Calculated properties

Crystal & Space group & Theory & Result \\
\hline
Ba2RhVO6 & Fm-3m & r2SCAN & unit cell volume (Z = 4) 497.0 Å³ \\
rhombohedral BaCN$_{2}$ & No. 166 & vdW-DF2 & volume of the conventional unit cell (hexagonal axes) 256.2 Å³; number of atoms in the cell 12 \\
Pd3Ag3Sn2 & P-6m2 & AM05 & volume of the unit cell (Z = 1) 133.4 Å³ \\
BaTeO3 & P-1 & r2SCAN & volume of the unit cell 758.4 Å³; number of formula units Z 8 \\
monoclinic GeN$_{4}$Si$_{2}$ & No. 6 & PBE & volume of the unit cell (Z = 2) 159.5 Å³ \\
ordered Hf$_{0.5}$Zr$_{0.5}$O$_{2}$ & No. 7 & PET-OMat-S (machine-learned potential) & conventional cell volume 142.2 Å³; number of atoms in the cell 12 \\
Li2AgTaSeS3 & P1 & PBEsol & cell volume V 407.5 Å³; number of formula units Z 2 \\
scheelite-type AsO$_{4}$Y & - & r2SCAN & volume of the unit cell 279.8 Å³; number of formula units Z 4 \\